Calculations on Ca₂Rh₆GaSnGe₂ (#187) with PBEsol yield an average volume per atom of 17.5 Å3/atom.

Calculations on LaSc₄O₆ (#63) with r²SCAN yield a K0 of 172 GPa.

Calculations on K₂NaLiSSe (#25) (biaxially strained by +1% in the (100) plane) with r²SCAN yield an E(ε) − E(0) of 0.838 meV per atom and an average in-plane stress (tensile positive) of 0.516 GPa.

Calculations on Mg₂TiO₄ (#55) with r²SCAN yield a B/G of 1.53, a longitudinal wave velocity of 8.94 km/s, a transverse wave speed cT of 5.28 km/s, a Debye sound velocity vD of 5.85 km/s, a θ_Debye of 803 K and a glass limit of κ_lat of 2.3 W m-1 K-1. In the lab, Mg2TiO4 (spinel, Fd-3m) shows a longitudinal speed of sound of 8.48 km/s (polycrystal) and a transverse speed of sound of 4.67 km/s (polycrystal).

Calculations on Cs3VO2(SO4)2 (P2/c) with r²SCAN yield an average net Bader charge per Cs atom of 0.92 e, an average net Bader charge per V atom of 2.22 e, an average net Bader charge per S atom of 4.04 e and an average net Bader charge per O atom of -1.31 e.

With r²SCAN, we obtain for K₂LaBiO₄ (#10) a conduction-band density-of-states effective mass of 1.1 m0, an effective density of states in the conduction band at 300 K of 2.7e+19 cm⁻³, a CB1–CB2 separation of 1.41 eV, a hole effective mass of 1.3 m0, a valence-band density-of-states effective mass of 1.7 m0 and a hole effective density of states (Nv) at 300 K of 5.5e+19 cm⁻³.

With PBEsol, we obtain for Ti3Sn (Pm-3m) (-0.8% biaxial strain in the (001) plane) an E(ε) − E(0) of 0.425 meV per atom and an average in-plane stress (tensile positive) of -0.425 GPa.

Calculations on KTmTe₂ (#166) with r2SCAN+rVV10 yield a shortest Tm–Te bond length of 3.05 angstrom and a shortest K–Te bond length of 3.47 angstrom.

With MACE-MPA-0 (machine-learned potential), we obtain for Al3BP3Sb (Amm2) an average volume per atom of 20.3 Å3/atom.

Calculations on Va_N in Y₂(CN₂)₃ (#167) (chemical potentials set by the host's decomposition products) with r2SCAN with HSE06 band edges yield a formation energy (EF = Eg/2) of 1.80 eV.

With r²SCAN, we obtain for NbFe₂B₂ (#139) a C11 of 381 GPa, a C12 of 264 GPa, a C13 of 103 GPa, a C33 of 480 GPa, a C44 of 168 GPa and a C66 of 254 GPa.

With PBEsol, we obtain for BeZn₂SeTeS (#8) an ε∞ (isotropic average) of 7.210 and a directionally averaged long-wavelength refractive index of 2.685.

With rSCAN, we obtain for CoNiCu (#156) (at 4 GPa) a net magnetic moment μ of 0.82 Bohr magnetons per atom.

With r²SCAN, we obtain for KCO₂N₃ (#14) a band-gap shift per unit pressure of -25.9 meV/GPa, a calculated slope of Eg versus the natural logarithm of volume of 0.40 eV, a calculated derivative of the smallest direct gap with respect to ln V of 0.40 eV and a bulk modulus under hydrostatic loading of 15.4 GPa.

Calculations on Mg6Pd5Sn (Immm) with r²SCAN yield an unscreened Drude ħω_p of 6.18 eV, a smallest principal Drude plasma energy ħω_p of 5.69 eV, a lowest bulk plasmon energy of 13.87 eV, a LSPR quality factor −ε′/ε″ (λ = 633 nm) of 1.1, an αs (opaque sample) of 24 % and a T_lum (film thickness 10 nm) of 35 %.

With r²SCAN, we obtain for W10Si3B3 (Fmm2) a K0 of 305 GPa.